Calculated properties

| crystal | symmetry | functional | result |
|---|---|---|---|
| PbMgSSe | P3m1, no. 156 | PBE | volume of the unit cell (4 atoms) 96.37 Å³ |
| FeGa2Ge | P42/mnm, no. 136 | r2SCAN | unit cell volume (Z = 4) 252.8 Å³ |